Compound  Symmetry  Method  net magnetization [μ_B/atom]
Eu3HgO  Pm-3m  DFT (r2SCAN)  4.50